Cd1 Mg2 S3 (Fdd2, orthorhombic), Cd vacancy (V$_{Cd}$), Δμ at the growth limit of lowest defect ΔH$_{f}$; r2SCAN with HSE06 band edges (remark: further charges may be stable); defect formation enthalpy with the Fermi energy at midgap: 2.18 eV
V4 Zn5 (I4/mmm, tetragonal), (100) surface plane, outermost layer 2 Zn, subsurface V; DFT (r2SCAN); local magnetic moment of the topmost V atoms: 1.24 μB
Na2 O12 Se4 Zn3 (C2/c, monoclinic); r2SCAN+D4; formation energy from the elements: -1.34 eV per atom
C14H20FNOS (P21); r2SCAN+rVV10 shifted to the HSE06 gap; refractive index at 589 nm for light polarized nearly perpendicular to the ab plane: 1.63; 589 nm refractive index along an indicatrix axis inclined at 7° to a: 1.73; index of refraction for b-polarized light (589 nm): 1.73
amorphous Al$_{2}$O$_{3}$–TaW interface; r2SCAN with HSE06 band edges (remark: a learned potential made the glass; doubtful); p-type Schottky barrier: 4.616 eV
TiSi-ended Ti$_{5}$Si$_{3}$ (0001) with a Mg (0001) overlayer; r2SCAN+rVV10; separation work: 1.86 J m-2; metal–substrate work of adhesion W$_{a}$ (not exceeding 2σ_metal): 1.33 J m-2; Young's contact angle: 0 degrees; interface distance d$_{int}$: 2.15 Å
Ag2 S2 Se1 Sn1 (Cmc2$_{1}$, orthorhombic), (100) surface plane; r2SCAN+rVV10; CBM depth below vacuum (semi-local functional): 4.94 eV; surface IE (semilocal DFT): 5.46 eV
O6 Sr1 Ta2 (P$\bar{3}$1m, trigonal); hybrid DFT (HSE06); calculated minimum direct energy gap: 5.979 eV [lab value: O6 Sr1 Ta2 (orthorhombic, Pnma): band gap = 4.4 eV]
Li1 N1 Pa1 S1 (R$\bar{3}$m, rhombohedral); DFT (r2SCAN); shortest Pa–N bond length: 2.25 Å; shortest Li–S bond length: 2.39 Å
Cl6 In1 Rb2 Tl3 (C2/m, monoclinic); r2SCAN+rVV10; b-axis hole mass m$_{h}$,b: 0.49 m0; effective hole mass along the crystallographic c axis: 0.55 m0; hole effective mass perpendicular to the bc plane: 44 m0
ThCr2Si2-type GdIr$_{2}$Si$_{2}$, ε$_{biax}$ = -1% in the (001) plane; rev-vdW-DF2+U+SOC; calculated energy gap: 0.00 eV
MoSi2 on Si(110), with segregated W; DFT (r2SCAN); interface energy per unit area: 1.44 J m-2
Hf5VN6 (C2/m); DFT (r2SCAN); second-order elastic constant C$_{11}$: 480 GPa; second-order elastic constant C$_{12}$: 149 GPa; second-order elastic constant C$_{13}$: 174 GPa; second-order elastic constant C$_{22}$: 478 GPa; second-order elastic constant C$_{23}$: 181 GPa; second-order elastic constant C$_{33}$: 446 GPa
As1 Cd1 I1 Sr1 (R$\bar{3}$m, rhombohedral), ε$_{biax}$ = +1% in the (0001) plane; HSE06+D3(BJ); lowest q = 0 optical phonon frequency ν$_{opt}$ (minus sign if imaginary): 31.81 cm-1
Ag2MgGeTe4 (I-42m); r2SCAN + spin-orbit coupling (remark: The undoped crystal's own electrons and holes change the coefficient by 10 μV/K or more up to 10¹⁸ per cm³ at 300 K, up to 10¹⁹ at 600 K and up to 10²⁰ at 900 K, and the second set's often at heavier doping and lower temperature too. Those values, of which some even have their sign reversed, hang on the gap, and on giving electrons and holes the same relaxation time. r2SCAN usually makes a gap too narrow. HSE06 gives these bands a gap of 0.60 eV); σ$_{aa}$/τ at zero doping and T = 300 K: 0.017 ×10¹⁸ per Ω m s; σ$_{aa}$/τ at zero doping and T = 600 K: 0.33 ×10¹⁸ per Ω m s; σ$_{aa}$/τ at zero doping and T = 900 K: 1.4 ×10¹⁸ per Ω m s; σ$_{c}$/τ (undoped, 300 K): 0.014 ×10¹⁸ per Ω m s; σ$_{c}$/τ (undoped, 600 K): 0.25 ×10¹⁸ per Ω m s; σ$_{c}$/τ (undoped, 900 K): 0.95 ×10¹⁸ per Ω m s
Ba2 Cr1 O5 (C2/m, monoclinic); r2SCAN0; magnetic moment per atom: 0.00 Bohr magnetons per atom
amorphous O$_{45.45}$Hf$_{18.18}$Si$_{18.18}$N$_{18.18}$, W substitutional on Hf (W$_{Hf}$); hybrid DFT (HSE06) (remark: this method missed its lab check in oxides; a learned potential made the glass); standard deviation of the site distribution of vertical levels for the +2 to +1 transition, referenced to the valence band top: 0.28 eV; standard deviation of the site distribution of vertical levels for the +1 to +2 transition, referenced to the valence band top: 0.36 eV; standard deviation of the site distribution of vertical levels for the +1 to 0 transition, referenced to the valence band top: 0.27 eV; standard deviation of the site distribution of vertical levels for the 0 to +1 transition, referenced to the valence band top: 0.34 eV; standard deviation of the site distribution of vertical levels for the -1 to 0 transition, referenced to the valence band top: 0.28 eV
Ag3 Cd3 Y2 (R3m, rhombohedral); DFT (r2SCAN); imaginary part of the interband dielectric function at 0.5 eV: 52; imaginary part of the interband dielectric function at 0.75 eV: 40; imaginary part of the interband dielectric function at 1 eV: 27; imaginary part of the interband dielectric function at 1.25 eV: 21; imaginary part of the interband dielectric function at 1.5 eV: 16; imaginary part of the interband dielectric function at 2 eV: 8.2
tetradymite-type Bi$_{2}$Te$_{2}$Se, p-type conduction; HSE06 + spin-orbit coupling; 900 K Seebeck coefficient when doped to 1e+19 carriers per cubic centimeter: 67 μV K⁻¹; 900 K Seebeck coefficient when doped to 1e+20 carriers per cubic centimeter: 237 μV K⁻¹; 900 K Seebeck coefficient when doped to 1e+21 carriers per cubic centimeter: 110 μV K⁻¹
Cr1 H6 Rb3 (Fm$\bar{3}$m, cubic); DFT (r2SCAN); 4p orbital population per Rb atom (occupied states): 6.0; occupied Rb 4p band centre relative to the VBM: -10.73 eV; 3d orbital population per Cr atom (occupied states): 4.8; occupied Cr 3d band centre relative to the VBM: -0.60 eV; 1s orbital population per H atom (occupied states): 1.4; occupied H 1s band centre relative to the VBM: -1.59 eV
Zn2SnSiP4 (I-4), P vacancy; r2SCAN with HSE06 band edges; ZPL energy for electron capture by the +1 charge state: 1.09 eV; lattice reorganization energy λ (e⁻ capture, initial q = +1): 0.19 eV; average vibrational quantum for electron capture by a centre of charge +1: 31 meV; Huang–Rhys factor (lower bound) for electron capture in the +1 charge state: 6.1; classical energy barrier to non-radiative electron capture by the defect in charge state +1: 1.05 eV; peak emission energy E$_{em}$ for electron capture at charge +1 (if radiative): 0.90 eV
Pb1 S4 Sc2 (Pnma, orthorhombic); DFT (r2SCAN); bulk modulus: 72.8 GPa
amorphous O$_{60}$Sc$_{40}$, electrons trapped by the film itself, mean value for the sites sampled; hybrid DFT (HSE06) (remark: this method failed its lab check; a learned potential made the glass); acceptor level (-1/0) above E$_{v}$: 4.99 eV; acceptor level (-1/0) below E$_{c}$: 0.50 eV; double acceptor level (-2/-1) above E$_{v}$: 5.36 eV; double acceptor level (-2/-1) below E$_{c}$: 0.13 eV; transition level (-2/0) above E$_{v}$: 5.17 eV; transition level (-2/0) below E$_{c}$: 0.31 eV
Sc3Rh3Ge2As (P-62m); DFT (r2SCAN); main component V$_{zz}$ of the EFG tensor at Ge: -4.61 ×10²¹ V/m²; Ge-site field-gradient asymmetry parameter: 0.00; absolute value of the nuclear quadrupole coupling constant of germanium: 21.8 MHz; Ge NQR frequency ν$_{NQR}$ (highest line): 3.64 MHz; main component V$_{zz}$ of the EFG tensor at As: -2.82 ×10²¹ V/m²; As-site field-gradient asymmetry parameter: 0.00
Ba2 Mg1 N1 Zn1 (P4/mmm, tetragonal); rev-vdW-DF2; formation energy from the elements: -0.38 eV per atom
NpFe4Al8 (I4/mmm); DFT (r2SCAN); imaginary part of the interband dielectric function at 3 eV: 16; imaginary part of the interband dielectric function at 5 eV: 12
MgAl2Si6O16 (P1); DFT (r2SCAN); Fröhlich α (electrons): 2.13; electron-polaron binding energy E$_{b}$: 186 meV; m*$_{pol}$ (electron): 0.81 m0; mean energy of the longitudinal polar phonons: 85 meV
Hf2 Mo1 Tl1 (Fm$\bar{3}$m, cubic), (110) surface plane; DFT (r2SCAN) (remark: on (110), N next to Hf and Mo, H to Mo); NH$_{3}$ dissociation barrier relative to the adsorbed molecule at the r2SCAN level: 0.72 eV; E$_{TS}$(NH$_{3}$ dissociation, r²SCAN): -0.49 eV
In5 Rb1 S8 (C2/m, monoclinic), N substitutional on S (N$_{S}$), Wyckoff 4i, x = 0.08, y = 0, z = 0.63, growth conditions giving the defect its lowest formation energy; r2SCAN with HSE06 band edges; formation energy at the VBM for charge state +3: 0.26 eV; formation energy at the VBM for charge state +2: 0.74 eV; formation energy at the VBM for charge state +1: 1.50 eV; formation energy at the VBM for charge state -1: 3.94 eV
Be1 C1 Mo2 N2 (R3m, rhombohedral); DFT (r2SCAN); incompressibility: 310 GPa
Co1 Cu1 Sr1 Zn1 (R3m, rhombohedral); TASK; mean density of states in a window of roughly ±0.2 eV centred on E$_{F}$: 1.053 states/eV per atom; avg. Fermi velocity v$_{F}$: 2.356 10⁵ m/s; spin polarization near the Fermi level: -67.24 %; maximum local spin moment: 1.711 μB
amorphous Si28Ge5Se46Te21; r2SCAN with HSE06's shift (remark: a learned potential made the glass; this method failed a lab check: Tauc gap, between like materials); calculated Tauc band gap: 1.65 eV